First-principles data

compound, symmetry, functional, result
YCrFeCoC, "Pmmm, no. 47", PET-OMat-S (machine-learned potential), unit cell volume (5 atoms) 63.03 Å³
Pt5SnP, "P4/mmm, no. 123", GAM, unit cell volume (7 atoms) 111.7 Å³
In4CuO7, "C2/m, no. 12", HSE, unit cell volume 327.9 Å³; number of formula units Z 2
α-KrF2, "I4/mmm, no. 139", DFT-LDA, unit cell volume 94.86 Å³; number of formula units Z 2; volume per atom 15.81 Å³